DFT results

Si0.89Al0.11O1.076N0.579 glass by r2SCAN+rVV10 (remark: a learned potential made the glass; this method failed its lab check; its conductivities tend to be low) → Allen–Feldman κ at 600 K 1.32 W/m·K
amorphous Hf44Y35Ti21 oxide by r2SCAN+rVV10 (remark: a learned potential made the glass; this method failed its lab check; its conductivities tend to be low) → Allen–Feldman κ at 100 K 0.421 W/m·K, Allen–Feldman κ at 150 K 0.589 W/m·K, Allen–Feldman κ at 200 K 0.713 W/m·K, Allen–Feldman κ at 250 K 0.802 W/m·K, Allen–Feldman κ at 400 K 0.945 W/m·K, Allen–Feldman κ at 500 K 0.988 W/m·K
74.2HfO2–15.1Al2O3–10.7Ta2O5 glass (mol%) by r2SCAN+rVV10 (remark: a learned potential made the glass; this method failed its lab check; its conductivities tend to be low) → Allen–Feldman κ at 100 K 0.378 W/m·K, Allen–Feldman κ at 150 K 0.534 W/m·K, Allen–Feldman κ at 200 K 0.657 W/m·K, Allen–Feldman κ at 250 K 0.749 W/m·K, Allen–Feldman κ at 400 K 0.903 W/m·K, Allen–Feldman κ at 500 K 0.953 W/m·K
64.6TiO2–31.2HfO2–4.2Ta2O5 glass (mol%) by r2SCAN+rVV10 (remark: a learned potential made the glass; this method failed its lab check; its conductivities tend to be low) → Allen–Feldman κ at 100 K 0.414 W/m·K, Allen–Feldman κ at 150 K 0.604 W/m·K, Allen–Feldman κ at 200 K 0.750 W/m·K, Allen–Feldman κ at 250 K 0.858 W/m·K, Allen–Feldman κ at 400 K 1.04 W/m·K, Allen–Feldman κ at 500 K 1.09 W/m·K
amorphous Ta64Hf36 oxide by r2SCAN+rVV10 (remark: a learned potential made the glass; this method failed its lab check; its conductivities tend to be low) → Allen–Feldman κ at 100 K 0.353 W/m·K, Allen–Feldman κ at 150 K 0.470 W/m·K, Allen–Feldman κ at 200 K 0.556 W/m·K, Allen–Feldman κ at 250 K 0.620 W/m·K, Allen–Feldman κ at 400 K 0.731 W/m·K, Allen–Feldman κ at 500 K 0.768 W/m·K
amorphous Ge34Te66 by r2SCAN+rVV10 (remark: a learned potential made the glass; this method failed its lab check; its conductivities tend to be low) → Allen–Feldman κ at 100 K 0.132 W/m·K, Allen–Feldman κ at 150 K 0.136 W/m·K, Allen–Feldman κ at 200 K 0.138 W/m·K, Allen–Feldman κ at 250 K 0.139 W/m·K, Allen–Feldman κ at 400 K 0.140 W/m·K, Allen–Feldman κ at 500 K 0.140 W/m·K
amorphous Zn76Sn18Ga6 oxide by r2SCAN+rVV10 (remark: a learned potential made the glass; this method failed its lab check; its conductivities tend to be low) → Allen–Feldman κ at 600 K 0.873 W/m·K
HfO0.938N0.708 glass by r2SCAN+rVV10 (remark: a learned potential made the glass; this method failed its lab check; its conductivities tend to be low) → Allen–Feldman κ at 600 K 0.969 W/m·K